{"compound": "SrBiO₃", "space_group": "R3̄c", "method": "HSE06 + SOC", "undoped Seebeck coefficient (a, 300 K) [μV/K]": 4, "undoped Seebeck coefficient (a, 600 K) [μV/K]": 6, "undoped Seebeck coefficient (a, 900 K) [μV/K]": 6, "undoped Seebeck coefficient (c, 300 K) [μV/K]": 6, "undoped Seebeck coefficient (c, 600 K) [μV/K]": 10, "undoped Seebeck coefficient (c, 900 K) [μV/K]": 10}
{"compound": "CaRuIrGe2", "space_group": "I-4m2", "method": "DFT (r2SCAN)", "electrons per atom (filled shells, Ru 4d)": 7.6, "band centre from the Fermi level (filled shells, Ru 4d) [eV]": -2.23, "electrons per atom (filled shells, Ir 5d)": 8.2, "band centre from the Fermi level (filled shells, Ir 5d) [eV]": -3.00, "electrons per atom (filled shells, Ge 4s)": 1.4, "band centre from the Fermi level (filled shells, Ge 4s) [eV]": -9.37}